First-principles data

With r2SCAN, we obtain for LiCdScF6 in P-31c a zz component of the Sc electric-field-gradient tensor in its principal axis system of 1.60 ×10²¹ V/m², an electric field gradient asymmetry η at the scandium nucleus of 0.00, a magnitude of C_Q(Sc) of 8.53 MHz, a max. NQR freq. (Sc) of 1.83 MHz, a zz component of the F electric-field-gradient tensor in its principal axis system of 5.22 ×10²¹ V/m² and an electric field gradient asymmetry η at the fluorine nucleus of 0.66. Calculations on VMnGa5 in Cmmm with r²SCAN + SOC yield a V orbital moment for magnetization along the a axis of -0.003 μ_B and an orbital moment μ_L of V for b-axis magnetisation of 0.000 μ_B. With LDA, we obtain for copper dissolved at low concentration in WC-type molybdenum monocarbide a dissolution energy of copper of 3.81 eV, a copper solution energy E_sol at saturation of 3.81 eV, a misfit volume of Cu of -1.2 Å^3 and a heat of solution at saturation minus that from the element of 0.00 eV. With r2SCAN, we obtain for In2CrS4 in Imma a largest spin magnetic moment in an atom-centered sphere of 3.32 μ_B, a mean spin-splitting energy over the uppermost 1 eV of the occupied bands of 0.033 eV, a mean spin-splitting energy over the first 1 eV of the unoccupied bands of 0.053 eV, a highest degree of spin polarisation of an electric current of 23 % and an altermagnetic stabilisation energy, min E_other − min E_AM of 3.4 meV per magnetic atom. Calculations on strontium disulfide in I4/mcm with r2SCAN yield a ∂E_g/∂p of -5.5 meV/GPa, a computed volumetric deformation potential of the energy gap of 0.29 eV, a computed a_V (lowest direct gap) of 0.81 eV and a bulk modulus B of 52.5 GPa. Calculations on Ti5Ge3C in P63/mcm with r2SCAN yield a ħω_p of 2.64 eV, a root mean square (RMS) electron velocity on the Fermi surface of 2.50 ×10⁵ m/s, an electrical resistivity times electron MFP of 18.7 ×10⁻¹⁶ Ω m², a ħω_p,min of 2.28 eV, a maximum Drude plasma frequency of 3.23 eV and a best-axis ρλ of 12.6 ×10⁻¹⁶ Ω m². Calculations on AuSb2P in Cm with r2SCAN yield a wavelength of the dip in reflectivity of 550 nm and a dip reflectance of 65 %. With r²SCAN+U, we obtain for Ba2CaFeO6 in Fm-3m a D(E_F) of 0.44 per eV per atom.